Computed values

r²SCAN run on Ti2Sn (space group P63/mmc), at 600 K finished: median heat-carrier MFP = 14 nm, median group speed of heat-conducting phonon modes = 3.0 km/s, median lifetime of the phonons responsible for heat conduction = 4.4 ps
r²SCAN run on Al4Ba3O9 (space group P-1, No. 2), 600 K finished: median heat-carrier MFP = 19 nm, median group speed of heat-conducting phonon modes = 2.4 km/s, median lifetime of the phonons responsible for heat conduction = 6.6 ps